{"compound": "calcium silver rhodium oxide (CaAg3Rh4O12)", "space_group": "#204", "method": "r2SCAN", "Vzz(Ag) [×10²¹ V/m²]": 4.42, "asymmetry parameter of the electric field gradient at Ag": 0.26, "Vzz(Ca) [×10²¹ V/m²]": 0.00, "Vzz(Rh) [×10²¹ V/m²]": -1.79, "asymmetry parameter of the electric field gradient at Rh": 0.00, "Vzz(O) [×10²¹ V/m²]": -13.8}
{"compound": "Ta-terminated TaN (0001) (ε-TaN type)/Re (0001) interface", "method": "r²SCAN+rVV10", "ideal work of separation (W_sep) [J m⁻²]": 6.04, "work of adhesion (limited to the metal's work of cohesion) [J m⁻²]": 6.04, "Young–Dupré contact angle [°]": 27.9, "interfacial spacing d [angstrom]": 2.11}